First-principles data

compound, symmetry, case, functional, remark, result
Ba2Hf3O8, C2/m, "Hf vacancy, site 4h at 0 0.26 0.5, in the growth that favours it most", r2SCAN with HSE06 band edges, further charges may be stable, energy of defect formation with the Fermi level at the gap centre 2.22 eV
Li2Ca9Sn3O4, Cmmm, (041) surface, r2SCAN+rVV10, -, specific surface energy 1.04 J/m^2
Co₂CaO₄, I4₁/a, -, r2SCAN+U, -, average Bader charge of Ca 1.62 e; average Bader charge of Co 1.46 e; average Bader charge of O -1.14 e
Zn₄Ag₃Pt₂, C2/m, -, DFT (r2SCAN), -, density of electronic states at εF 0.24 per eV per atom
ZrRh2Cu, Fm-3m, -, DFT (r2SCAN), -, zirconium 4d density of states at the Fermi energy per eV per zirconium atom 0.62; rhodium 4d density of states at the Fermi energy per eV per rhodium atom 0.76; copper 3d density of states at the Fermi energy per eV per copper atom 0.29
AgCaAsO₄, Pnma, (120) facet, DFT (r2SCAN), -, specific surface energy 0.61 J/m^2
HgLiFrS₂, I4̄m2, -, DFT (PBEsol), without LO-TO splitting, ω_max(Γ) 300 1/cm
In₂Te₅ (diindium pentatelluride), C2/m, n-type carriers, r2SCAN + spin-orbit coupling, "The undoped crystal's own electrons and holes change the coefficient by 10 μV/K or more up to 10¹⁸ per cm³ at 900 K, and the second set's often at heavier doping and lower temperature too. Those values hang on the gap, and on giving electrons and holes the same relaxation time. r2SCAN usually makes a gap too narrow", thermopower S with 1e+18 carriers/cm³ at 300 K -385 μV/K; thermopower S with 1e+19 carriers/cm³ at 300 K -202 μV/K; thermopower S with 1e+20 carriers/cm³ at 300 K -90 μV/K; thermopower S with 1e+21 carriers/cm³ at 300 K -27 μV/K
Na2CoSnSe4, I-4, -, DFT (r2SCAN), -, largest on-site spin moment 2.338 Bohr magnetons
GaAs₃O₉, Cc, -, DFT (r2SCAN), -, valence-band separation Ev1 − Ev2 0.05 eV
Co3GaGe2, P6/mmm, -, DFT (r2SCAN), -, "resistivity × MFP, worst axis 39.8 ×10⁻¹⁶ Ω m²"
In₂Pd₈Te, P4/mmm, -, DFT (r2SCAN), -, σ_abs/V for a small spherical nanoparticle in water at λ = 400–700 nm 18 μm²/μm³; σ_abs/V for a small spherical nanoparticle in water at λ = 700–1350 nm 2.9 μm²/μm³
LiVO₅Te, P2₁2₁2₁, Te antisite on the Li site (Te_Li), r2SCAN with HSE06 band edges, -, 300 K emission peak width (FWHM) for capture of a VBM hole by the +2 charge state 0.64 eV
KLi3B4O8, R-3, -, DFT (r2SCAN), -, effective mass of conduction electrons within the a–b plane 0.83 m_e; c-axis electron effective mass 0.68 m_e
Ni₇Mo, P6̄m2, -, EAM (force field), -, shear modulus (VRH average) 43.74 GPa; Hill-averaged Young's modulus 119.7 GPa; single-crystal elastic constant C11 232.1 GPa; single-crystal elastic constant C12 179.3 GPa; single-crystal elastic constant C13 69.82 GPa; single-crystal elastic constant C33 269.0 GPa
Al₃WSc₂, P6₃/mmc, -, DFT (r2SCAN), -, scandium 3d density of states at the Fermi energy per eV per scandium atom 0.64; tungsten 5d density of states at the Fermi energy per eV per tungsten atom 0.71; aluminum 3p density of states at the Fermi energy per eV per aluminum atom 0.22
La₂H₃P₃O₉, Pnma, -, DFT (r2SCAN), -, average Bader charge of La 2.33 e; average Bader charge of H -0.59 e; average Bader charge of P 3.66 e; average Bader charge of O -1.54 e
Sb₂Br₉, P3̄m1, -, r2SCAN+rVV10, -, σ_abs/V for a small spherical nanoparticle in water at λ = 400–700 nm 6.4 μm²/μm³; σ_abs/V for a small spherical nanoparticle in water at λ = 700–1350 nm 8.3 μm²/μm³
Ca₂Ba₂As₂O, I4/mmm, at T = 600 K, r2SCAN+rVV10, -, median heat-carrier MFP 18 nm; median group velocity vg of the heat carriers 2.4 km/s; median relaxation time τ of the heat carriers 5.6 ps
PtSc₂P, Amm2, -, DFT (r2SCAN), -, L* 74; a* coordinate in CIELAB color space -1; CIELAB b* -4; CIELAB chroma 4
Al₃Co₄Fe, R3̄m, -, DFT (r2SCAN), -, net magnetic moment μ 0.68 μ_B/atom
LiSr15(O2)16, C2, (100) surface, DFT (r2SCAN), -, specific surface energy 0.33 J/m^2
TeO₂ (tellurium(IV) oxide), P4₂/mbc, -, HSE06+D3(BJ), -, frequency of the lowest Γ-point optical mode (negative values denote imaginary frequencies) -69.22 1/cm
Bi₂Te₂Se/ZrS₃ bilayer, -, -, r2SCAN+rVV10 with HSE06 band edges, this method failed a lab check: barrier for holes, hole barrier from the bottom layer into the top layer -0.963 eV
Cd2OS, Pnma, -, r2SCAN shifted to the HSE06 gap, -, theoretical absorption edge offset above Eg 0.28 eV; direct absorption onset at α = 10 μm⁻¹ 2.95 eV; optical absorption coefficient for vertical transitions at a wavelength of 589 nm 5.6 per μm; theoretical maximum power conversion efficiency of a 0.5 μm thick solar cell from direct absorption 24.2 %
MnBiCa₂O₆, P2₁/m, -, r2SCAN+U, -, magnitude of CQ(Mn) 19.8 MHz; highest ν_NQR(Mn) 5.63 MHz
PdPr₂BaO₅, P4/mbm, -, DFT (r2SCAN), -, nearest-neighbour bond length d(Pd–O) 2.00 Å; nearest-neighbour bond length d(Pr–O) 2.34 Å; nearest-neighbour bond length d(Ba–O) 2.97 Å
LuHCl, R3̄m, -, HSE06 + spin-orbit coupling, -, "Sa (undoped, 300 K) -20 μV/K; Sa (undoped, 600 K) -28 μV/K; Sa (undoped, 900 K) -31 μV/K; c-axis Seebeck coefficient αc (undoped, T = 300 K) -43 μV/K; c-axis Seebeck coefficient αc (undoped, T = 600 K) -81 μV/K; c-axis Seebeck coefficient αc (undoped, T = 900 K) -104 μV/K"
MnZnSrF₆, P312, -, hybrid DFT (HSE06), -, ion-clamped dielectric constant 2.10; refractive index (RI) 1.45; birefringence magnitude 0.025; R (below Eg) 0.034; αe 8.50 Å³ per formula unit
Fm-3m Ir(111) on C2/c ZnSiO3(100), -, -, r2SCAN+rVV10, -, minimum atom–atom distance between film and substrate 2.16 Å
InPd₄Mn, C2/m, -, DFT (r2SCAN), -, C11 203 GPa; C12 148 GPa; C13 103 GPa; C22 185 GPa; C23 134 GPa; C33 201 GPa
YSb₃O₉, P2₁/m, at T = 300 K, DFT (r2SCAN), -, "phononic part of the thermal conductivity for heat flow along the crystallographic a axis 12 W m-1 K-1; lattice thermal conductivity κl in the b direction 15 W m-1 K-1; κL,c 11 W m-1 K-1"